r2SCAN+rVV10 with HSE06 band edges run on film of trigonal CaMg₂N₂(101̄1) on trigonal MgAl₂C₂(101̄1), coincidence cell 3 finished: valence band offset (film relative to the substrate) = -1.31 eV, conduction band offset (film relative to the substrate) = -0.532 eV
r2SCAN meta-GGA run on Fe2 Nb1 Pd6 (C2/m) finished: heat of formation = -0.2 eV atom⁻¹
rigid-ion Morse (force field) run on Mg4SiGeO8 (F-43m) finished: volume per atom = 10 Å³ per atom
HSE12s run on Br2 Hf1 I4 In2 (C2/m), biaxially strained by +3% in the (100) plane finished: calculated smallest valence-to-conduction band gap at the same k-point = 2.973 eV
DFT (PBEsol) run on Mg2 N3 Ta1 (C2/c), uniaxial strain ε = -1.5% along [010] finished: electron effective mass = 0.57 m₀
r2SCAN meta-GGA run on Ba1 La4 O15 Ti4 (P3c1) finished: incompressibility = 152 GPa
DD-RSH-CAM run on NaCaLaF6 (P3), -3% biaxial strain in the (0001) plane finished: calculated smallest valence-to-conduction band gap at the same k-point = 13.75 eV
r2SCAN meta-GGA run on Na1 O4 S1 Tl1 (P31c) finished: energy above the convex hull = 27 meV atom⁻¹, cohesive energy E_c = 4.14 eV atom⁻¹, calculated density = 4.42 g/cm³, formation energy per atom including spin-orbit coupling = -1.618 eV atom⁻¹
optB86b-vdW run on Mo2 Ta1 Ti1 (Cmmm) (remark: doubtful: it includes the strain energy of another functional's geometry) finished: heat of formation = -0.1 eV atom⁻¹
HISS run on Hf1 Mo1 Ni1 Ti1, slab model of the (110) surface, ca. 9 Å thick finished: work function = 4.4 eV
SevenNet-l3i5 (machine-learned potential) run on Mg1 O5 Sn2 Zn2 (R3m) finished: heat of formation = -1.4 eV atom⁻¹
r2SCAN meta-GGA run on Hf4 N4 V1 (I4/m) finished: density of electronic states at ε_F = 0.30 per eV per atom
HLE16 run on Be4 Cd1 S2 Te6 Zn3 (Fmm2) finished: electron effective mass = 0.26 m₀
r2SCAN meta-GGA run on rock-salt NaF finished: relative energy of the zinc-blende phase = 138 meV atom⁻¹
G₀W₀@r2SCAN run on Fe1 K1 O4 Si1 (P6₃), start: r²SCAN finished: r2SCAN+G0W0 band gap = 5.28 eV, G0W0/r2SCAN lowest spin-allowed direct bandgap = 5.28 eV, exchange splitting of the conduction band minimum from G0W0 on top of r2SCAN = 0.00 eV, exchange splitting of the valence band maximum from G₀W₀ on top of r²SCAN = 0.00 eV
HSE06 hybrid DFT run on VZnCd2Al3 (C2/m) finished: density of states within about 0.2 eV of the Fermi energy = 0.257 states/eV per atom
r2SCAN+D3(BJ) run on C₁₀H₄Cl₂N₂S (P1̄), at 6 GPa finished: calculated smallest valence-to-conduction band gap at the same k-point = 1.135 eV
r2SCAN meta-GGA run on half-Heusler TiPdSn (F-43m) finished: heat of formation = -0.6 eV atom⁻¹
r2SCAN+rVV10 run on triclinic Fe₃Al₂Si₃(001) with a hexagonal Mg(101̄0) overlayer finished: shortest interatomic distance across the interface = 2.53 angstrom, interface dipole potential step ΔV = -0.878 eV
r2SCAN meta-GGA run on Fe1 Pt2 Rh1 (P4/mmm) finished: C_abs/V of a small sphere in water (400–700 nm) = 10 μm²/μm³, C_abs/V of a small sphere in water (700–1350 nm) = 3.2 μm²/μm³
PET-OMat-S (machine-learned potential) run on SrSe3 (P-421m) finished: VRH shear modulus G = 18.88 GPa, isotropic Young's modulus in the Voigt–Reuss–Hill (VRH) scheme = 47.58 GPa, C11 = 55.99 GPa, C12 = 36.77 GPa, C13 = 15.36 GPa, C33 = 54.49 GPa
r2SCAN+rVV10 run on NiAs-type ScTe (P6₃/mmc) finished: scandium 3d density of states at the Fermi energy per eV per scandium atom = 1.17, tellurium 5s density of states at the Fermi energy per eV per tellurium atom = 0.003, tellurium 5p density of states at the Fermi energy per eV per tellurium atom = 0.037
r2SCAN meta-GGA run on Al5 Bi3 O12 (Ia3̄d) finished: V_zz(Bi) = -21.4 ×10²¹ V/m², η_Q(Bi) = 0.79, Bi quadrupolar coupling constant C_Q (absolute value) = 218 MHz, Bi NQR frequency ν_NQR (highest line) = 34.4 MHz, V_zz(O) = 1.83 ×10²¹ V/m², η_Q(O) = 0.55
r2SCAN0 run on Ca1 O4 Ru1 (I4₁/a), biaxially strained by -1% in the (001) plane finished: calculated smallest valence-to-conduction band gap at the same k-point = 3.389 eV, largest single-site spin moment (m_max) = 1.190 μ_B